First-principles data

| Crystal | Space group | Method | Result |
|---|---|---|---|
| rhombohedral RbIO₃ | No. 160 | LDA | cell volume (hexagonal axes, 15 atoms) 243.1 Å³ |
| cubic HfCuNiAl | No. 216 | LDA | cell volume (16 atoms) 217.8 Å³ |
| tetragonal ScMnC₂ | No. 129 | WC | cell volume 80.87 Å³; number of formula units Z 2 |
| monoclinic CuAgSi₄P₆ | No. 8 | PBEsol | cell volume (24 atoms) 441.2 Å³; volume per atom 18.38 Å³ |